Calculated properties

| formula | space group | method | computed VBM–CBM gap [eV] |
|---|---|---|---|
| Na4Al3Ge3O12I | P-43n | HSE | 4.84 |